DFT results

r2SCAN+U+rVV10 predicts that C1 Fe1 O5 (P1, triclinic) has an elastic constant C$_{45}$ of 3.7 GPa, an elastic constant C$_{46}$ of 23.6 GPa and an elastic constant C$_{56}$ of 3.7 GPa.
r²SCAN gives Cs1 F6 Tc1 (R$\bar{3}$m, rhombohedral) a Cs-site V$_{zz}$ of 4.00 ×10²¹ V/m², a cesium electric field gradient (EFG) asymmetry parameter of 0.08, a modulus of the cesium nuclear quadrupole coupling e²Qq/h of 0.332 MHz, a maximum cesium nuclear quadrupole resonance (NQR) frequency of 0.071 MHz, a Tc-site V$_{zz}$ of 19.3 ×10²¹ V/m² and a technetium electric field gradient (EFG) asymmetry parameter of 0.27.
r²SCAN predicts that Cu1 Pt3 Sn1 (C2/c, monoclinic) has a Cu-site V$_{zz}$ of 2.11 ×10²¹ V/m², a copper electric field gradient (EFG) asymmetry parameter of 0.86, a modulus of the copper nuclear quadrupole coupling e²Qq/h of 11.2 MHz, a maximum copper nuclear quadrupole resonance (NQR) frequency of 6.26 MHz, a Sn-site V$_{zz}$ of -6.49 ×10²¹ V/m² and a tin electric field gradient (EFG) asymmetry parameter of 0.39.
WC predicts that Al2 Ru3 Ta1 (Cmmm, orthorhombic) has a DOS within ~0.2 eV of E$_F$ of 0.352 states/eV per atom.
r2SCAN+rVV10 predicts that rock-salt neodymium monotelluride has a pressure coefficient of the highest-frequency mode of 4.6 cm-1/GPa, a Gruneisen parameter of the highest phonon mode of 2.00, a lowest Grüneisen parameter among modes from 50 cm-1 upward of 2.0 and a bulk modulus (K) of 65 GPa.
r2SCAN+rVV10 gives Ir1 La2 Te1 (R$\bar{3}$m, rhombohedral) (remark: metallic, and in good metals electrons carry most of the heat) a Pugh's ratio B/G of 2.27, a longitudinal acoustic velocity of 3.67 km/s, a transverse sound velocity of 1.93 km/s, a v$_m$ of 2.16 km/s, a T$_D$ of 207 K and a κ$_{min}$ of 0.44 W/m-K.
r2SCAN+rVV10 and HSE06 predicts that Ce1 Na1 Se2 (R$\bar{3}$m, rhombohedral) has an ion-clamped dielectric constant of 5.30, an ionic dielectric constant of 7.24, a n of 2.30, a refractive index anisotropy (Δn) of 0.253, a sub-gap reflectivity R of 0.155 and an optical polarizability of 15.4 Å³ per formula unit.
r²SCAN gives Cu2 Y3 Zn9 (Immm, orthorhombic) a mean Bader basin volume V$_{Bader}$ of Y of 15.8 Å3, a mean Bader basin volume V$_{Bader}$ of Cu of 16.1 Å3 and a mean Bader basin volume V$_{Bader}$ of Zn of 17.6 Å3.
r²SCAN gives Fe1 Hf2 Pd1 (P4/mmm, tetragonal) a shortest Hf–Fe bond length of 2.74 Å and a shortest Hf–Pd bond length of 2.87 Å.
r2SCAN+rVV10 gives Mg2Cd2O3(OH)2 (P-3m1) a ΔE$_{hull}$ of 32 meV atom⁻¹, an atomization energy per atom of 4.15 eV atom⁻¹ and a crystal density of 5.39 g/cm³.
r2SCAN+rVV10 predicts that Br1 Gd1 I1 (R3m, rhombohedral) has a bulk modulus B of 23 GPa.
r²SCAN gives monoclinic Dy2O3 (C2/m) a phononic thermal conductivity κ$_{ph}$ parallel to the crystallographic a axis at 300 K from the BTE at the r2SCAN level of 3.71 W/m-K, a κ$_L$ along b at 300 K (r2SCAN, phonon BTE) of 4.64 W/m-K, a r2SCAN BTE lattice thermal conductivity along c at 300 K of 3.39 W/m-K, a MFP below which phonons contribute 50% of κ$_{lat}$ at 300 K (r²SCAN, BTE) of 30.9 nm, a directionally averaged lattice thermal conductivity κ$_l$ at 300 K for a monoisotopic composition (Peierls–Boltzmann equation, r2SCAN) of 3.92 W/m-K and a r2SCAN BTE 4ph share of heat-carrying phonon scattering at T = 300 K of 11.3 %.
PBEsol predicts that MnPd5Bi (P4/mmm) (spins 120° spiral) has a net magnetization of 0.00 μ_B/atom.
rev-vdW-DF2 gives Sb6 Se1 Te8 (C2/m, monoclinic) (remark: doubtful: the gap is so narrow that the bands may be crossed or inverted) a theoretical lowest direct band-gap energy E$_{dir}$ of 0.068 eV.
r²SCAN gives H$_{i}$ diffusion in strontium titanium oxide (SrTiO$_3$) (I4/mcm, tetragonal) (tetragonal, 1+ charge state) a 3D migration energy barrier E$_m$ of 0.34 eV.
r²SCAN predicts that cubic zinc nitride has a pressure coefficient of the highest-frequency mode of 5.5 cm-1/GPa, a Gruneisen parameter of the highest phonon mode of 1.49, a lowest Grüneisen parameter among modes from 50 cm-1 upward of 0.3 and a bulk modulus (K) of 152 GPa.
r2SCAN+U predicts that Be2 F8 Rb1 V1 (R$\bar{3}$, rhombohedral) has a ΔE$_{hull}$ of 8 meV atom⁻¹ and a crystal density of 3.12 g/cm³.
HSE06 gives YPt3P (P4mm) (-1% biaxial strain in the (001) plane) a softest optical mode frequency at q = 0 (negative if unstable) of 79.39 cm⁻¹.
r²SCAN predicts that Fe2CoGe (F-43m) has a vibrational free energy at 50 K of 39 meV atom⁻¹, a vibrational free energy at 100 K of 37 meV atom⁻¹, a vibrational free energy at 200 K of 23 meV atom⁻¹, a vibrational free energy at 298 K of 0.0 meV atom⁻¹, a vibrational free energy at 600 K of -115 meV atom⁻¹ and a vibrational free energy at 1000 K of -325 meV atom⁻¹.
r2SCAN+rVV10 predicts that the (001) Ga1 In3 Sb4 surface (I$\bar{4}$2m, tetragonal) (terminated by half a plane of In, with 2 Sb beneath, from the bulk band edges) has an E$_{vac}$ − E$_{VBM}$ of 4.42 eV.
r²SCAN predicts that La2 Mg1 Sr1 (P4mm, tetragonal) has a saturation magnetization of 0.043 T and a spin polarization ratio at the Fermi level of -21 %.
r²SCAN predicts that HfCuSn (P63mc) has an electron-phonon coupling parameter λ$_{ep}$ of 0.28, a proportion of the total e-ph coupling strength λ carried by the three lowest-lying branches of 33 %, a SC transition temperature (Tc) of 0.00 K, a superconducting critical temperature T$_c$ (anisotropic calculation) of 0.00 K, an electronic specific heat coefficient γ including electron-phonon enhancement of 2.8 mJ/(K² mol of formula units) and a N(E$_F$) for both spins of 0.31 per eV per atom.
r2SCAN+U+rVV10 predicts that Ag1 Br6 Li2 Mn1 (P1, triclinic) has an Ag-site V$_{zz}$ of -3.52 ×10²¹ V/m², a silver electric field gradient (EFG) asymmetry parameter of 0.16, a Mn-site V$_{zz}$ of -1.47 ×10²¹ V/m², a manganese electric field gradient (EFG) asymmetry parameter of 0.29, a modulus of the manganese nuclear quadrupole coupling e²Qq/h of 11.7 MHz and a maximum manganese nuclear quadrupole resonance (NQR) frequency of 3.46 MHz.
r²SCAN predicts that Sc4FeBi (C2/c) has a formation energy per atom of -0.31 eV atom⁻¹.